First-principles data

the free ion's multiplets predicts that USbSe (P4/nmm) has a μ$_{eff}$ (free f ion, 300 K) of 3.8 μ_B.